First-principles data

r²SCAN predicts that Cs2Pt3O8 [C2/m, #12] has a mean net atomic charge of Cs from Bader analysis of 0.90 e, a mean net atomic charge of Pt from Bader analysis of 1.72 e and a mean net atomic charge of O from Bader analysis of -0.87 e. PBEsol+DMFT at 600 K with a fixed double counting predicts that YFeCo3B [P6/mmm] has a magnetic-ion contribution to the states at the poorer edge of the DMFT gap (0 if there is no gap or a wide band sets it) of 0.00 %. r²SCAN+U+rVV10 predicts that CaMn3Cl8 [R-3m, #166] has a Néel temperature T_N of 6.3 K, a mean-field ordering temperature of 12 K, a Weiss temperature of 8.8 K, a bandwidth of the spin-wave dispersion of 2.3 meV, a maximum spin wave speed c_max of 0.16 km/s and a lowest magnon velocity of 0.11 km/s. r²SCAN gives Ti6O [P-31c, #163] a modulus of rigidity (G) of 30 GPa and an E-modulus of 84 GPa. r²SCAN+rVV10 with HSE06 band edges gives a bilayer with WSSe on top of ZrSeS a CBO (WSSe − ZrSeS) of 1.51 eV. optB88-vdW predicts that Ba3AsBr3 [Pm-3m] has a hole effective mass m_h* harmonically averaged over directions of 0.321 m_e, an isotropic shear modulus μ (Hill approximation) of 15.68 GPa, a Hill-averaged Young's modulus of 40.56 GPa, a c11 of 82.24 GPa and a c12 of 7.92 GPa. HSE06 predicts that interstitial O in Ca6SnO8 [Fm-3m] has a (2+/+) charge transition level above the VBM of 0.26 eV, a (2+/+) charge transition level below the CBM of 4.64 eV, a (+/0) charge transition level above the VBM of 1.00 eV, a (+/0) charge transition level below the CBM of 3.91 eV, a (0/-) charge transition level above the VBM of 3.46 eV and a (0/-) charge transition level below the CBM of 1.45 eV. PBEsol gives stannite Cu2CdSnSe4 [I-42m] (+4.5% uniaxial strain along [001]) a lowest ω_opt(Γ) (< 0 if imaginary) of 48.89 1/cm. PBEsol gives TaPt2Al [P4/mmm] a bulk modulus B_0 of 234 GPa. r²SCAN+rVV10 gives the La10Si8O3(10-10) [P6/mmm]/Rh(111) [Fm-3m] interface an ideal work of separation (W_sep) of 3.74 J/m^2, a minimum distance across the interface d_min of 2.34 Å and a Φ(La10Si8O3) − Φ(Rh) of -2.21 eV. r²SCAN+rVV10 predicts that C15H11IO4 [P-1, #2] has an energy above the convex hull of 268 meV/atom, an atomisation energy per atom of 5.16 eV per atom, a density of 1.93 g/cc and a formation energy per atom including spin-orbit coupling of -0.183 eV per atom. r²SCAN gives La2Ir4AuSn3 [P-4m2, #115] (remark: metallic, and in good metals electrons carry most of the heat) a bulk-to-shear modulus ratio of 4.12, a longitudinal wave velocity of 3.86 km/s, a speed of sound (transverse waves) of 1.65 km/s, an average speed of sound of 1.87 km/s, a T_D of 200 K and a minimum lattice thermal conductivity κ_min of 0.51 W/(m K).